Computed values

formula, space group, theory, result
AuBe5-type ZrNi₅, "F4̄3m, #216", DFT-r2SCAN, cell volume V 293.8 Å³; number of atoms in the cell 24
rhombohedral TKPP (K₄P₂O₇), "R3m, #160", DFT-r2SCAN, "cell volume V (hexagonal axes, Z = 3) 684.8 Å³; volume per atom 17.56 Å³"
tetragonal niobium mononitride (NbN), "I4₁md, #109", DFT-PBE, cell volume V 87.53 Å³; number of atoms in the cell 8
monoclinic CsRbH₄N₂, "Pm, #6", DFT-PBEsol, cell volume V 128.3 Å³; number of formula units Z 1